tetragonal Co8In [#139] / PBEsol+DMFT / coefficient of the T-linear term in the electronic heat capacity: 152.64 mJ/(mol K²)